Formula & Space group & System & Method & Remark & Result \\
\hline
BiCuSCl$_{2}$ & #63 & hole-type charge carriers & r²SCAN + spin-orbit coupling & The undoped crystal's own electrons and holes change the coefficient by 10 μV/K or more up to 10¹⁹ per cm³ at 600 K and up to 10²⁰ at 900 K, and the second set's often at heavier doping and lower temperature too. Those values, of which some even have their sign reversed, hang on the gap, and on giving electrons and holes the same relaxation time. r2SCAN usually makes a gap too narrow. HSE06 gives these bands a gap of 1.26 eV & (PF/τ)_max (300 K) 17 ×10¹⁰ W/(m K² s); (PF/τ)_max (600 K) 31 ×10¹⁰ W/(m K² s); (PF/τ)_max (900 K) 37 ×10¹⁰ W/(m K² s) \\
Bi$_{14}$O$_{16}$(SeO$_{4}$)$_{5}$ & #5 & N on the O site ($\mathrm{N_{O}}$), 4c site at fractional coordinates (0.19, 0.76, 0.95), chemical potentials from the compound's predicted decomposition products & r²SCAN with HSE06 band edges & - & defect formation energy of the +1 charge state for E$_{F}$ at the valence band edge 3.92 eV; defect formation energy of the 0 charge state for E$_{F}$ at the valence band edge 5.05 eV; defect formation energy of the -1 charge state for E$_{F}$ at the valence band edge 6.28 eV \\
RbCO2N5 & Cc & holes & r²SCAN + spin-orbit coupling & The holes are so heavy that they may hop rather than move in bands, which the calculation assumes & thermopower S with 1e+18 carriers/cm³ at 600 K 867 uV/K; thermopower S with 1e+19 carriers/cm³ at 600 K 669 uV/K; thermopower S with 1e+20 carriers/cm³ at 600 K 470 uV/K; thermopower S with 1e+21 carriers/cm³ at 600 K 271 uV/K \\
2D heterostructure TeO$_{2}$/MoS$_{2}$ & - & - & HSE06 with r²SCAN's spin-orbit shift & - & calculated bandgap of the bottom layer 2.07 eV; calculated bandgap of the top layer 3.67 eV \\